Simulation summary

## trigonal Pd$_3$AgCu$_2$ [P$\bar{3}$m1]
GGA-PBEsol results
volume of the conventional unit cell: 83.47 Å³
number of atoms in the cell: 6
volume per atom: 13.91 Å³

## tetragonal BaMgSn [P4/nmm]
MS0 results
volume of the conventional unit cell (6 atoms): 198.5 Å³